Computed values

r²SCAN run on BaMg4Si3 (P4/mmm, no. 123) finished: bulk modulus = 56 GPa
HSE run on Sr2IrCd (Cm) finished: density of states within about 0.4 eV of the Fermi level = 0.532 states/eV per atom